| formula | symmetry | system | method | PBEsol energy relative to the lower-energy structure in its trial report [meV per atom] |
|---|---|---|---|---|
| rock-salt YTe | Fm-3m | compare: structure | PBEsol against the same structure | 38 |
| CsCl-type LiAg | Pm-3m | compare: structure | PBEsol against the same structure | 8 |